{"compound": "CsAgAt2", "space_group": "Cmcm", "method": "r2SCAN+rVV10", "magnetic moment per formula unit [μB]": 0.00}
{"compound": "BaCN2 (barium cyanamide)", "space_group": "No. 167", "method": "r2SCAN meta-GGA", "magnetic moment [μB/formula unit]": 0.00}
{"compound": "Ga4Co", "space_group": "No. 166", "method": "r2SCAN meta-GGA", "magnetic moment [μB per formula unit]": 0.00}
{"compound": "Li2CuSi", "space_group": "P63/mmc", "method": "DFT (PBE)", "total moment μ_tot [μB per formula unit]": 0.00}
{"compound": "CuNiMnGe2", "space_group": "No. 51", "method": "r2SCAN meta-GGA", "magnetic moment [μB/formula unit]": 3.64}
{"compound": "L21 AlMnCu2", "method": "r2SCAN meta-GGA", "net magnetic moment [μB per formula unit]": 3.78}
{"compound": "LiTi2N3", "space_group": "Cmcm", "method": "r2SCAN meta-GGA", "magnetic moment [μB/formula unit]": 0.00}
{"compound": "V2MoO6", "space_group": "P42/mnm", "method": "r2SCANh", "total magnetic moment [μB per formula unit]": 0.00}